Simulation summary

PET-MAD-S 1.6+D3(BJ) (machine-learned potential) predicts that hexagonal diamond (carbon) has a volume of the unit cell of 22.46 Å³ and a number of atoms in the cell of 4. r²SCAN predicts that F3MoNa3O3 (R3) has a unit cell volume (hexagonal axes, Z = 3) of 393.6 Å³ and a volume per atom of 13.12 Å³. r²SCAN gives BaP2V2 (I4/mmm) a cell volume V (10 atoms) of 197.4 Å³. r2SCAN+rVV10 predicts that jeppeite (potassium hexatitanate) has a unit cell volume of 527.5 Å³ and a number of formula units Z of 2. MACE-MPA-0 (machine-learned potential) gives Ba2OS3Sn (Immm) a unit cell volume (14 atoms) of 348.5 Å³. revTPSS predicts that AsKMg (P4/nmm) has a unit-cell volume of 162.7 Å³ and a number of atoms in the cell of 6. SevenNet-l3i5 (machine-learned potential) gives BeO2Zn (Pmn21) a volume of the conventional unit cell of 74.76 Å³, a number of formula units Z of 2 and a volume per atom of 9.345 Å³. r²SCAN predicts that rubidium beryllium phosphate (Pna21) has a unit cell volume (Z = 4) of 371.0 Å³ and a volume per atom of 13.25 Å³. PBEsol gives IrSSb (Pca21) a volume of the conventional unit cell of 219.0 Å³ and a number of formula units Z of 4. r2SCAN+rVV10 predicts that OSb2Sr4 (P21/m) has a cell volume (Z = 2) of 457.9 Å³. r²SCAN gives LuO6SbSn (P312) a conventional cell volume (Z = 1) of 114.4 Å³. PBE gives Hg5PbS6 (Pm) a unit cell volume of 337.7 Å³ and a number of atoms in the cell of 12.